r²SCAN run on As1 In4 N3 in P3m1 finished: volume of the conventional unit cell = 146.0 Å³, number of atoms in the cell = 8
r2SCAN+rVV10 run on C6H14Cl4N4 in Pnnm finished: unit-cell volume (56 atoms) = 560.0 Å³, volume per atom = 10.00 Å³
MACE-MPA-0 (machine-learned potential) run on Cs1 Na2 Se4 Ta1 in I-42m finished: cell volume V (16 atoms) = 552.0 Å³, volume per atom = 34.50 Å³
r²SCAN run on Ca2 La4 N6 Ni3 in I4mm finished: cell volume V = 501.0 Å³, number of atoms in the cell = 30
SOGGA run on Ti2Co2Cu in P4/mbm finished: unit cell volume (Z = 2) = 126.4 Å³
GGA-PBE run on WC-type NbN in P-6m2 finished: unit cell volume = 21.89 Å³, number of atoms in the cell = 2, volume per atom = 10.94 Å³
GGA-PBEsol run on Ba1 Cu1 Ga2 in Cmcm finished: cell volume V = 352.7 Å³, number of atoms in the cell = 16, volume per atom = 22.05 Å³
GGA-PBEsol run on alpha-quartz GeO2 in P3221 finished: cell volume (Z = 3) = 122.7 Å³
r²SCAN run on Hg4Cd3Se2Te5 in R3m finished: unit-cell volume (hexagonal axes) = 1413 Å³, number of formula units Z = 3
SevenNet-l3i5 (machine-learned potential) run on C1 Ge1 Mo2 in P-6m2 finished: unit cell volume (Z = 1) = 53.16 Å³
rigid-ion Morse (force field) run on Mg1 O4 Sn1 Zn1 in Imma finished: unit-cell volume = 319.7 Å³, number of atoms in the cell = 28
r²SCAN run on Li1 Na1 Sb1 Tl1 in P4/nmm finished: volume of the unit cell (Z = 2) = 195.1 Å³, volume per atom = 24.39 Å³